Simulation summary

When orthorhombic MoZrP₂ (space group Imm2, no. 44) is calculated with GGA-PBEsol, the cell volume V is 127.8 Å³, the number of formula units Z is 2 and the volume per atom is 15.97 Å³.

When orthorhombic ordered AgIn₀.₅Ga₀.₅Te₂ (space group Aem2, no. 39) is calculated with PET-OMat-S (machine-learned potential), the volume of the conventional unit cell (32 atoms) is 1076 Å³.

We ran GGA-PBEsol on orthorhombic GaIn₂P₃ (space group Imm2, no. 44) and found that its cell volume is 282.1 Å³ and its number of atoms in the cell is 12.

When trigonal AlScYN₃ (space group P3m1, no. 156) is calculated with PET-OMat-S (machine-learned potential), the unit cell volume (Z = 1) is 69.19 Å³.